Simulation summary

- film of LiBr(100) on Te(10-10): r2SCAN+rVV10 with HSE06 band edges valence offset (film less substrate) -2.52 eV, conduction offset (film less substrate) 3.21 eV
- chalcopyrite GaAlAs2: r²SCAN band gap's slope at 300 K (by thermal expansion) -0.13 meV/K, band gap's zero point shift (by thermal expansion) -28 meV, band gap's shift at 300 K (by thermal expansion) -46 meV